| Formula | Space group | Method | Result |
|---|---|---|---|
| ZrGe2SiO8 | Pm | GGA-PBEsol | unit cell volume 118.1 Å³; number of atoms in the cell 12 |
| K3SiH7 | No. 127 | SevenNet-l3i5 (machine-learned potential) | unit cell volume 353.8 Å³; number of formula units Z 2; volume per atom 16.08 Å³ |